Formula & Space group & Theory & Remark & Electronic thermal conductivity at room temperature from the Wiedemann–Franz law (PBEsol) [W m-1 K-1] & K/μ & Speed of longitudinal sound waves [km s⁻¹] & S-wave velocity V$_S$ [km s⁻¹] & Average speed of sound [km s⁻¹] & Characteristic Debye temperature Θ [K] & κ$_{min}$ [W m-1 K-1] \\
\hline
Ni7Ge & Fm-3m & r²SCAN & metallic, and in good metals electrons carry most of the heat & 79 & 2.20 & 6.02 & 3.20 & 3.58 & 482 & 1.4 \\